Task: estimate the r²SCAN result for SrNp2N4 (I41/amd).
Answer: E above hull 0.0 meV per atom, energy of cohesion 5.65 eV per atom, crystallographic density Dx 8.29 g/cm3 and formation energy per atom including spin-orbit coupling -1.436 eV per atom

Q: What does r2SCAN+rVV10 give for LiSr2CeSe4 (P2/m)?
A: The E above hull is 50 meV per atom, the energy of cohesion is 4.69 eV per atom and the crystallographic density Dx is 4.73 g/cm3.